DFT-PBEsol predicts that Ru5Rh (#187) has a unit cell volume of 80.09 Å³ and a number of atoms in the cell of 6.
SevenNet-l3i5 (machine-learned potential) gives Cu2CdTiSeS3 (P1) a unit cell volume (Z = 1) of 171.9 Å³ and a volume per atom of 21.49 Å³.